Computed values

| Crystal | Symmetry | Case | Theory | Magnetic-ion character at the poorer band edge in DMFT, set to 0 if gapless or if a wide band determines the gap [%] |
|---|---|---|---|---|
| AlFe$_2$Mn$_2$B$_4$ | Immm | double counting: fixed, kelvin: 600 | PBEsol+DMFT at 600 K with a fixed double counting | 0.0 |